First-principles data

DFT-PBEsol gives TlRbTeSe4 (Cm, monoclinic) (lattice fixed to that of KTlTeSe4) (remark: doubtful) a mean high-frequency relative permittivity of 15.09 and a zero-frequency electronic refractive index (directional average) of 3.885.
r2SCAN+rVV10 with HSE06 band edges gives Fm-3m HfO2(110) on P3221 SiO2(10-10) a VBM of HfO2 relative to SiO2 of 0.34 eV and a CBM of HfO2 relative to SiO2 of -2.09 eV.
DFT-r2SCAN predicts that the (001) facet of FeSi-type AlPt (film 7.3 angstroms in thickness) has a work function φ of 4.58 eV.
DFT-r2SCAN gives WSrN3 (P1, triclinic) a hull distance of 51 meV per atom, an atomisation energy per atom of 5.65 eV atom⁻¹, a volumetric mass density of 7.25 g/cc and a DFT+SOC formation energy of -0.813 eV atom⁻¹.
r2SCAN+U predicts that MnPtAsO6 (C2/c) (at 300 K) has a median free path of the heat carriers of 51 nm, a median vg of heat-carrying phonons of 3.3 km/s and a median relaxation time τ of the heat carriers of 14 ps.
r2SCAN with HSE06 band edges predicts that a Nb/BP (001) stack (remark: this method failed a lab check: a barrier's change between two contacts on one III–V crystal; this method failed a lab check: a barrier's change between two nitrides or other such compounds on Si or Ge) has a Schottky barrier to the conduction band of 0.733 eV and a Schottky barrier to the valence band of 1.21 eV.
DFT-r2SCAN gives the (101) facet of Ruddlesden-Popper Fe2Sr3O6 (film 11.2 angstroms in thickness) (remark: not the ground state) a magnetic moment of 0.88 μB/atom.
r2SCAN+rVV10 shifted to the HSE06 gap predicts that UScCsS5 (Cmcm, orthorhombic) has a calculated absorption edge offset above Eg of 0.14 eV, an optical absorption edge at 10 μm⁻¹ (direct transitions only) of 2.72 eV, a direct absorption coefficient at 589 nm of 0.00 per μm and a limiting efficiency of a 0.5-micrometre-thick solar cell based on the direct absorption spectrum of 11.9 %.
derived from G₀W₀@HSE06 gives Be2CdSe3 (Fdd2, orthorhombic) a G0W0 correction to the HSE06 band gap of 0.63 eV.
r2SCAN+rVV10 predicts that PtZnAg2S4 (P1, triclinic) has a formation energy per atom of -0.40 eV atom⁻¹.
DFT-r2SCAN gives SrTeO3 (strontium tellurite) (C2, monoclinic) a Pugh's ratio B/G of 1.96, a longitudinal wave speed cL of 3.59 km/s, a transverse wave speed cT of 1.98 km/s, a Debye-averaged speed of sound of 2.21 km/s, a TD of 250 K and a minimum lattice thermal conductivity of 0.61 W m⁻¹ K⁻¹.
r2SCAN+rVV10 predicts that K2Ge3As3 (Pnnm, orthorhombic) has a ⟨q_Bader⟩(K) of 0.78 e, a ⟨q_Bader⟩(Ge) of 0.18 e and a ⟨q_Bader⟩(As) of -0.71 e.